Simulation summary

Task: estimate the r2SCAN result for HgZnSn4Pb2Se8 [C2/m, #12].
Answer: average distance between Hg and its 6 nearest neighbours 2.978 Å and average distance between Zn and its 6 nearest neighbours 2.835 Å